Computed values

Q: What does r2SCAN meta-GGA give for SrRh<sub>2</sub> in No. 227?
A: The volume of the conventional unit cell is 455.3 Å³ and the number of atoms in the cell is 24.

Q: What does rigid-ion Morse (force field) give for TiSiO<sub>4</sub> in No. 82?
A: The volume of the conventional unit cell (12 atoms) is 240.2 Å³.

Q: What does r2SCAN meta-GGA give for Cu8Si in I4/mmm?
A: The volume of the conventional unit cell (Z = 2) is 207.3 Å³.

Q: What does rSCAN give for RbKNaAs in No. 186?
A: The volume of the conventional unit cell (8 atoms) is 274.7 Å³.

Task: estimate the MACE-MPA-0 (machine-learned potential) result for ideal beta-cristobalite GeO2 in Fd-3m.
Answer: volume of the conventional unit cell (24 atoms) 512.8 Å³

Task: estimate the DFT (PBEsol) result for VMnB<sub>2</sub> in No. 38.
Answer: volume of the conventional unit cell 67.44 Å³, number of formula units Z 2 and volume per atom 8.430 Å³

Q: What does r2SCAN+rVV10 give for Cs<sub>2</sub>PoI<sub>6</sub> in No. 225?
A: The volume of the conventional unit cell is 1634 Å³ and the number of atoms in the cell is 36.

Q: What does r2SCAN+rVV10 give for Hg<sub>2</sub>(S<sub>3</sub>)(SO<sub>4</sub>) in No. 11?
A: The volume of the conventional unit cell is 359.8 Å³ and the number of atoms in the cell is 20.